Simulation summary

When Er15Ga2Si14 (#71) is calculated with r²SCAN+rVV10 (remark: 4f moments left out), the total magnetic moment per atom is 0.0 Bohr magnetons per atom. When V3W2Cr (#65) is calculated with r2SCAN, the total magnetic moment per atom is 0.0 Bohr magnetons per atom. We ran RPBE on A15 triniobium aluminide and found that its total magnetic moment per atom is 0.0 Bohr magnetons per atom. We ran r²SCAN+rVV10 on Pt3CrTe8 (#12) and found that its total magnetic moment per atom is 0.0 Bohr magnetons per atom. When KSrBi (#62) is calculated with r2SCAN, the total magnetic moment per atom is 0.0 Bohr magnetons per atom. When Nb2CoIr3 (#166) is calculated with LDA, the total magnetic moment per atom is 0.0 Bohr magnetons per atom. We ran r²SCAN+rVV10 on CsKNpS3 (#15) and found that its total magnetic moment per atom is 0.5 Bohr magnetons per atom. We ran LDA on W2VSnTe8 (#156) and found that its total magnetic moment per atom is 0.0 Bohr magnetons per atom. We ran r2SCAN on Mn3CoB4 (Pm) and found that its total magnetic moment per atom is 0.8 Bohr magnetons per atom. When Y4ZnIn (#123) is calculated with r2SCAN, the total magnetic moment per atom is 0.0 Bohr magnetons per atom. We ran r2SCAN on YAl(BO3)2 (R-3) and found that its total magnetic moment per atom is 0.0 Bohr magnetons per atom. We ran r2SCAN on Ni15PtGe4 (#123) and found that its total magnetic moment per atom is 0.2 Bohr magnetons per atom.